Computed values

orthorhombic Mo4NbSi in Amm2, uniaxially strained by +2% along [001]
functional: HISS
density of states within about 0.2 eV of the Fermi energy: 0.573 states/eV per atom
elastic strain energy: 5.671 meV atom⁻¹
uniaxial normal stress (compression negative): 6.051 GPa

orthorhombic FeLaO3
functional: harmonic phonons in HSE06 (as a correction to r2SCAN's, with PBEsol+U's Born charges)
average vibrational frequency calculated with the HSE06 hybrid functional: 307 cm-1
zero-point vibrational energy calculated with HSE06: 57.1 meV atom⁻¹
HSE06-calculated lowest vibrational frequency among modes that double the unit cell (negative for an unstable mode): 67 cm-1
upper limit of the phonon spectrum calculated with HSE06: 678 cm-1
⟨F⟩_Fe (HSE06): 241.2 N/m

monoclinic KPPbS4 in P21/m
functional: r2SCAN+rVV10
average atomic basin volume of potassium from Bader analysis: 21.4 Å^3
average atomic basin volume of lead from Bader analysis: 23.5 Å^3
average atomic basin volume of phosphorus from Bader analysis: 9.8 Å^3
average atomic basin volume of sulfur from Bader analysis: 30.5 Å^3

rhombohedral InSbTe2 in R3m
functional: HSE06 + SOC
Seebeck coefficient S (undoped, DOS scattering, 300 K): -12 uV/K
Seebeck coefficient S (undoped, DOS scattering, 600 K): -4 uV/K

rock-salt NY in Fm-3m
functional: DFT-r2SCAN
ΔEf: -1.96 eV atom⁻¹
experiment: formation enthalpy -71.5 kcal/mol (fcc, 298 K)

triclinic NaCaB5O6(OH)6·5H2O in P-1
functional: optB86b-vdW
compression modulus: 41 GPa

V4Co5As5 in I-4
functional: DFT-r2SCAN
elastic stiffness C11: 281 GPa
elastic stiffness C12: 118 GPa
elastic stiffness C13: 126 GPa
elastic stiffness C33: 281 GPa
elastic stiffness C44: 96.5 GPa
elastic stiffness C66: 85.8 GPa

tetragonal Rb2SiTe4Zn in I-42m
functional: r2SCAN+rVV10
mn* parallel to the (001) plane: 0.37 m₀
electron effective mass along the c axis: 0.39 m₀

Mg3BN3 in P63/m
functional: DFT-PBEsol
lowest zone-centre optic mode frequency (negative when imaginary): 233.3 cm-1
direction-averaged optical dielectric constant: 5.307
isotropic average of the lattice thermal conductivity tensor at 300 K: 13.85 W/mK
κL perpendicular to c at 300 K: 13.86 W/mK
c-axis lattice thermal conductivity at 300 K: 13.82 W/mK
Tr(κL)/3 at 300 K with zero isotopic mass variance: 14.28 W/mK

tetragonal GaHgKSe4Zn in I-4
functional: DFT-r2SCAN
remark: doubtful: the cell and its end members may not have kept one structure
mixing enthalpy with respect to I-4 KZn2GaSe4 and I-4 KHg2GaSe4: 0.488 meV atom⁻¹

Fe2Ni9Cu in P4/mmm
functional: PET-OMat-S (machine-learned potential)
compression modulus: 180 GPa

orthorhombic InNa5O4 in Pmmn
functional: DFT-PBEsol
computed lowest direct band-gap energy E_dir: 1.818 eV

α-BiO5PbV
functional: DFT-r2SCAN
distance to the convex hull: 0.0 meV atom⁻¹
E_coh per atom: 4.94 eV atom⁻¹
D_calc: 7.03 g/cm³
SOC-corrected formation energy: -1.846 eV atom⁻¹

tetragonal Ag2CdS4Sn in I-42m, self-localized electron
functional: r2SCAN+rVV10
remark: no self-trapped carrier was found
EST: 0.00 eV

cubic InLiO8Rh4 in F-43m
functional: GW (G0W0 from r2SCAN)
spectral weight of the quasiparticle peak at the VBM: 0.71
quasiparticle residue at the bottom of the conduction band: 0.76

orthorhombic In3Pd2ScTi2 in Amm2
functional: DFT-r2SCAN
mean Bader charge on scandium atoms: 1.52 e
mean Bader charge on titanium atoms: 1.29 e
mean Bader charge on palladium atoms: -1.43 e
mean Bader charge on indium atoms: -0.42 e

orthorhombic BaBr8In2Th in Pmmm
functional: r2SCAN+rVV10
distance to the convex hull: 67 meV atom⁻¹
E_coh per atom: 3.79 eV atom⁻¹
D_calc: 4.90 g/cm³
SOC-corrected formation energy: -1.638 eV atom⁻¹

15R-SiC in R3m, -1.6% uniaxial strain along [1-100]
functional: OFR2
harmonic mean of the directional hole effective masses: 0.677 m₀
experiment: unstrained SiC (α, P63mc): hole mass 1 m_e (weighted average)

amorphous Al70Ta24Ti6 oxide
functional: r2SCAN+rVV10
remark: a learned potential made the glass
material density: 4.89 g/cm³

Hf2Pd9Pt in P4/mmm
functional: DFT-r2SCAN
mean Bader charge on hafnium atoms: 1.85 e
mean Bader charge on palladium atoms: -0.38 e
mean Bader charge on platinum atoms: -0.31 e

monoclinic Au2Sn2Sr in P21/m
functional: DFT-r2SCAN
unscreened Drude plasma energy: 5.10 eV
lowest bare plasma energy over all polarisations: 4.17 eV
lowest volume plasmon energy Ep: 11.86 eV
−ε1/ε2 at 633 nm: 0.57
percentage of solar radiation absorbed by an opaque slab: 37 %
luminous transmittance of a 10 nm thick film: 38 %

Nb (100) (Im-3m) on NaHF2 (01-12) (R-3m)
functional: r2SCAN+rVV10 with HSE06 band edges
remark: this method failed a lab check: a barrier's change between two metals on one substrate
n-type SBH: 1.32 eV
p-type SBH: 8.09 eV

tetragonal Al5GaTi4 in P4/m
functional: DFT-r2SCAN
EFG Vzz (Ti): -2.85 ×10²¹ V/m²
η of the EFG at Ti: 0.84
modulus of the titanium nuclear quadrupole coupling e²Qq/h: 17.0 MHz
max. NQR freq. (Ti): 3.37 MHz
EFG Vzz (Ga): 8.47 ×10²¹ V/m²
η of the EFG at Ga: 0.00

hexagonal PdSbSr in P63/mmc
functional: DFT-r2SCAN
computed band-gap energy: 0.00 eV

orthorhombic C4NbTi3 in Cmmm
functional: DFT-r2SCAN
CIELAB a* − b*: 1.8

monoclinic AuCl4Cs in C2/c, mobile holes (h⁺)
functional: HSE06 + SOC
peak thermoelectric power factor per relaxation time at 300 K: 13 ×10¹⁰ W/(m K² s)
peak thermoelectric power factor per relaxation time at 900 K: 18 ×10¹⁰ W/(m K² s)

cubic CuFeHfZr in F-43m
functional: DFT-r2SCAN
free-carrier plasma frequency: 4.20 eV
root-mean-square Fermi velocity: 3.99 ×10⁵ m/s
product of electrical resistivity ρ and carrier mean free path λ: 12.0 ×10⁻¹⁶ Ω m²
degree of spin polarization of the current: 35 %

orthorhombic GeS2Se2Sr2 in Ama2
functional: r2SCAN+rVV10 and r2SCAN
Frohlich constant for electrons: 1.78
polaron binding energy for electrons: 44 meV
electron effective mass including polaronic renormalisation: 0.72 m₀
effective longitudinal optical phonon frequency: 24 meV

monoclinic Pd2Si4Sr3 in C2/m
functional: DFT-r2SCAN
product of resistivity and electron mean free path along the least favourable axis: 190 ×10⁻¹⁶ Ω m²

monoclinic Ba3CuPd3 (001) surface in C2/m, 14.9-Å-thick slab
functional: DFT-HSE06
E_vac − EF: 2.40 eV

Sc6MnP2 in P-62m
functional: DFT-r2SCAN
ε′(633 nm): 0.19
Im(ε) at 633 nm: 14

cubic Cs2PaSe6U in Fm-3m
functional: r2SCAN+rVV10
computed band-gap energy: 0.56 eV